DFT results

DFT (PBEsol) predicts that SnTi3CGe3 [P3m1] has a unit-cell volume (Z = 1) of 144.7 Å³.